Computed values

crystal, symmetry, functional, result
FeNiGe (iron nickel germanide), P63/mmc, r2SCAN meta-GGA, cell volume V (6 atoms) 72.78 Å³
Ca2SbBr, Fm-3m, DFT (PBEsol), cell volume V (Z = 4) 437.8 Å³
InGaCuO4 (indium gallium copper oxide), R3m, CHGNet 0.3.0 (machine-learned potential), cell volume V (hexagonal axes) 251.8 Å³; number of atoms in the cell 21; volume per atom 11.99 Å³
Ga2AlP2As, Cm, PET-OMAD-S (machine-learned potential), cell volume V 504.9 Å³; number of atoms in the cell 24
CeCo2Si2 (cerium cobalt silicide), I4/mmm, DFT (PBE), cell volume V (10 atoms) 151.7 Å³
VAl2, P6/mmm, DFT (PBE), cell volume V (3 atoms) 44.56 Å³
CaCu2Ga3 intermetallic, P6/mmm, GAM, cell volume V (6 atoms) 105.2 Å³; volume per atom 17.53 Å³
K3Bi2I6Br3, P-3m1, r²SCAN+rVV10, cell volume V (Z = 1) 604.4 Å³
Ge7C, Amm2, MACE-MPA-0 (machine-learned potential), cell volume V (Z = 2) 323.0 Å³
Dy3Rh4Ge13 (dysprosium rhodium germanide), Pm-3n, r2SCAN meta-GGA, cell volume V 717.2 Å³; number of formula units Z 2
CaSn2Se3 (calcium tin selenide), Immm, PET-OMat-S+D3(BJ) (machine-learned potential), cell volume V (12 atoms) 318.6 Å³; volume per atom 26.55 Å³
Ti2Nb5, R-3m, MACE-MPA-0 (machine-learned potential), "cell volume V (hexagonal axes, Z = 3) 377.5 Å³"
VCoSi (vanadium cobalt silicide), Pnma, DFT (PBE), cell volume V 143.8 Å³; number of atoms in the cell 12; volume per atom 11.98 Å³
Sn2SSe, Pmm2, DFT (PBE), cell volume V 107.6 Å³; number of formula units Z 1
AlZr3 intermetallic, P63/mmc, r2SCAN meta-GGA, cell volume V (Z = 2) 168.6 Å³
NbVO5 (niobium vanadium oxide), P4/nmm, r2SCAN meta-GGA, cell volume V (Z = 2) 187.6 Å³